DFT results

Co3NiH2 [P-3m1] by r²SCAN+rVV10 -> total magnetic moment 5.9 μB/formula unit
Mn2Pt3 [I4/mmm, no. 139] by r2SCAN meta-GGA (remark: not the ground state) -> total magnetic moment 9.22 μB/formula unit
BaAu2Cd3 [C2/m] by r2SCAN meta-GGA -> total magnetic moment 0.00 μB/formula unit
KOsInH6 [F-43m] by r2SCAN meta-GGA -> total magnetic moment 0.00 μB/formula unit